Simulation summary

BaFe2ZrO6 in P4/mmm, tetragonal
functional: DFT (PBEsol)
volume of the conventional unit cell: 106.8 Å³
number of atoms in the cell: 10

Er2(SeO3)3 in P-1, triclinic
functional: r2SCAN meta-GGA
conventional cell volume (Z = 2): 416.6 Å³
volume per atom: 14.88 Å³

BaPbZrNbO6 in P4mm, tetragonal
functional: DFT-LDA
volume of the unit cell (Z = 1): 136.5 Å³

SiIn in P63mc
functional: PET-MAD-S 1.6 (machine-learned potential)
volume of the conventional unit cell: 107.3 Å³
number of formula units Z: 2

SrWMoO7 in Aem2, orthorhombic
functional: r2SCAN meta-GGA
unit cell volume: 697.2 Å³
number of atoms in the cell: 40

KBe2H5 in C2, monoclinic
functional: HSE06 hybrid DFT
unit cell volume (Z = 2): 178.7 Å³

K2TlMnCl8 in P-1, triclinic
functional: r2SCAN+U+rVV10
unit cell volume: 332.6 Å³
number of atoms in the cell: 12

Nb18P3O50 in P1, triclinic
functional: r2SCAN meta-GGA
unit cell volume (71 atoms): 966.3 Å³
volume per atom: 13.61 Å³

MgIrRuCoC in Pmmm, orthorhombic
functional: MACE-MPA-0 (machine-learned potential)
cell volume V: 62.29 Å³
number of formula units Z: 1

ZnBeSe2 in P63mc, hexagonal
functional: r2SCAN meta-GGA
cell volume (Z = 2): 159.8 Å³

Hg6S3SeTe2 in P3m1, trigonal
functional: r2SCAN meta-GGA
unit-cell volume (Z = 1): 355.4 Å³

La3ScO in Pm-3m, cubic
functional: r2SCAN+rVV10
cell volume (5 atoms): 132.8 Å³

LaCsSTe in R3m, rhombohedral
functional: r2SCAN meta-GGA
volume of the unit cell (hexagonal axes, Z = 3): 455.4 Å³
volume per atom: 37.95 Å³

CaCu3Al5 in Cmcm, orthorhombic
functional: r2SCAN meta-GGA
unit cell volume: 618.1 Å³
number of atoms in the cell: 36

TiRuIr2O8 in Imm2, orthorhombic
functional: BLYP
cell volume (Z = 2): 268.8 Å³

SnIF in P4/nmm, tetragonal
functional: r2SCAN meta-GGA
volume of the unit cell: 160.0 Å³
number of atoms in the cell: 6

Au12In3Sn in P4/mmm
functional: SevenNet-l3i5 (machine-learned potential)
cell volume: 307.2 Å³
number of atoms in the cell: 16

SrIn2P2 in P63/mmc, hexagonal
functional: r2SCAN+rVV10
cell volume V (Z = 2): 260.6 Å³

Sc3SeS2 in Immm, orthorhombic
functional: r2SCAN meta-GGA
unit-cell volume (12 atoms): 222.8 Å³

Na2Pd3Se4 in Fmmm, orthorhombic
functional: MACE-MPA-0 (machine-learned potential)
unit cell volume (Z = 4): 852.5 Å³

MnNb3O6 in Immm, orthorhombic
functional: r2SCAN meta-GGA
cell volume V (40 atoms): 471.6 Å³

PaSb2 in P4/nmm, tetragonal
functional: r2SCAN meta-GGA
unit cell volume (6 atoms): 164.4 Å³
volume per atom: 27.40 Å³

ordered K0.5Rb1.5NiO2 in Amm2, orthorhombic
functional: DFT (PBE)
cell volume: 460.7 Å³
number of atoms in the cell: 20

W2Tc5Ge2 in I4mm, tetragonal
functional: r2SCAN meta-GGA
volume of the unit cell: 260.6 Å³
number of atoms in the cell: 18

Ga4SbP3 in P-43m, cubic
functional: HSE06 hybrid DFT
unit-cell volume: 178.9 Å³
number of formula units Z: 1

Ca2AsCl in R-3m, rhombohedral
functional: DFT-LDA
unit-cell volume (hexagonal axes): 293.2 Å³
number of atoms in the cell: 12
volume per atom: 24.43 Å³

TiFeCoCu in P4mm, tetragonal
functional: DFT (PBE)
cell volume: 50.36 Å³
number of formula units Z: 1

ordered ZnS0.25Se0.5Te0.25 in Pmm2, orthorhombic
functional: DFT-LDA
cell volume V (8 atoms): 178.4 Å³

WCu7 in Fm-3m
functional: rVV10
volume of the unit cell: 412.2 Å³
number of formula units Z: 4

Cu in Fm-3m
functional: DFT-LDA
cell volume (4 atoms): 43.50 Å³
volume per atom: 10.87 Å³

InBTeF4 in F-43m, cubic
functional: PET-MAD-S 1.6 (machine-learned potential)
volume of the conventional unit cell (Z = 4): 427.8 Å³
volume per atom: 15.28 Å³

HfMoCN in P3m1, trigonal
functional: MACE-MPA-0 (machine-learned potential)
unit cell volume (4 atoms): 45.36 Å³